Formula; Space group; Method; avg. Bader charge (K) [e]; avg. Bader charge (Mn) [e]; avg. Bader charge (Cr) [e]; avg. Bader charge (Cl) [e]
KMnCrCl6; P-31c; r²SCAN+U+rVV10; 0.88; 1.46; 1.68; -0.67